Zn2AsI (I-42d) was studied in HSE06, where its calculated band gap equals 2.2 eV. PmAg2PuO6 (R-3) was studied in HSE06 (remark: 4f levels left out), where its calculated band gap equals 2.4 eV.